With r2SCAN with HSE06 band edges, we obtain for the Cu interstitial in 4BS (tetrabasic lead sulfate) a number of unpaired electrons (q = +2) of 1, a number of unpaired electrons (q = +1) of 0.00, a number of unpaired electrons (q = 0) of 1 and a number of unpaired electrons (q = -1) of 0.00.